First-principles data

Formula  Space group  Case  Functional  Remark  Result  experiment
niobium vanadium molybdenum oxide NbVMoO$_{6}$  C2/c  -  r2SCAN+U  -  mean atoms-in-molecules (AIM) basin volume for Nb 8.9 Å^3; mean atoms-in-molecules (AIM) basin volume for V 7.7 Å^3; mean atoms-in-molecules (AIM) basin volume for Mo 10.8 Å^3; mean atoms-in-molecules (AIM) basin volume for O 12.0 Å^3  -
silver gold fluoride AgAuF$_{3}$  P2$_{1}$/c  -  r2SCAN shifted to the HSE06 gap  -  calculated blueshift of the absorption onset from the bandgap 0.19 eV; direct absorption edge (α = 10 μm⁻¹) 2.39 eV; α$_{direct}$ at λ = 589 nm 0.00 per μm; ideal solar cell efficiency for a 0.5 μm thick absorber with direct absorption only 15.8 %  -
alpha-zinc pyrovanadate  -  Zn self-interstitial (Zn$_{i}$), under the most favorable growth conditions for the defect  r2SCAN with HSE06 band edges  further charges may be stable  defect formation energy of the +2 charge state for E$_{F}$ at the valence band edge -4.35 eV; defect formation energy of the +1 charge state for E$_{F}$ at the valence band edge -1.60 eV  -
V2AlC MAX phase  P63/mmc  -  r2SCAN, Reuss's bound at 300 K  -  bulk modulus 178 GPa  bulk modulus = 201 GPa (MAX phase)
Sr-Pt-Au-Zn compound Sr$_{2}$Pt$_{3}$AuZn$_{4}$  P$\bar{4}$m2  -  DFT (r2SCAN)  -  N(E$_{F}$) 0.33 per eV per atom  -
Li2MgBeN2  R3m  -  PBEsol+SOC  -  electron band mass 0.38 m_0  -
double perovskite IrCoLa$_{2}$O$_{6}$  -  -  r2SCAN+U shifted to the HSE06 gap  -  calculated blueshift of the absorption onset from the bandgap 0.08 eV; direct absorption edge (α = 10 μm⁻¹) 1.55 eV; α$_{direct}$ at λ = 589 nm 3.2 per μm; ideal solar cell efficiency for a 0.5 μm thick absorber with direct absorption only 26.4 %  -
palladium indium gallium oxide PdIn$_{6}$Ga$_{2}$O$_{8}$  Fm$\bar{3}$m  -  r2SCAN + spin-orbit coupling  The undoped crystal's own electrons and holes change the coefficient by 10 μV/K or more up to 10¹⁸ per cm³ at 900 K, and the second set's often at heavier doping and lower temperature too. Those values hang on the gap, and on giving electrons and holes the same relaxation time. r2SCAN usually makes a gap too narrow. HSE06 gives these bands a gap of 1.86 eV; The holes are so heavy that they may hop rather than move in bands, which the calculation assumes  undoped Seebeck coefficient α at 900 K (scattering rate ∝ DOS) -590 uV/K  -
In$_{4}$NPAs$_{2}$  Pmm2  Sn replacing In (Sn$_{In}$) (next to 1 N), sublattice concentration 1/16  DFT (r2SCAN)  -  substitution energy E$_{sub}$ 0.7 eV  -
hexagonal ditungsten trinitride  -  -  r2SCAN+rVV10  -  ΔH$_{f}$ -0.2 eV per atom  -
BaSi4O9  C2  -  MACE-MPA-0 (machine-learned potential)  -  frequency of the lowest Γ-point optical mode (negative values denote imaginary frequencies) 39.52 cm-1  -
NbTe$_{2}$ (niobium(IV) telluride)  R3m  niobium 3d core state, reference: niobium, in space group 229  DFT (r2SCAN)  -  binding energy relative to the Fermi level 203.25 eV; BE shift 0.95 eV; initial-state term of the binding energy shift ΔE$_{B}$ 1.22 eV; screening contribution to ΔE$_{B}$ -0.27 eV  -
calcium copper silicide Ca$_{2}$CuSi  P2$_{1}$/m  -  DFT (r2SCAN)  -  volume dependence of the magnetic moment, ∂ln m/∂ln V 4.26; K 40.8 GPa  -
KSeCN (potassium selenocyanate)  P2$_{1}$/c  -  r2SCAN and r2SCAN+rVV10  -  static dielectric constant κ 5  -
tantalum vanadium nitride TaV$_{5}$N$_{3}$  Cm  -  PET-OMat-S (machine-learned potential)  -  bulk modulus 258 GPa  -
Fm-3m CaO(100) on R-3m RbTmO2(0001)  -  -  r2SCAN+rVV10 with HSE06 band edges  4f levels left out  VBO (CaO relative to RbTmO$_{2}$) -3.01 eV; CBO (CaO relative to RbTmO$_{2}$) -2.82 eV  -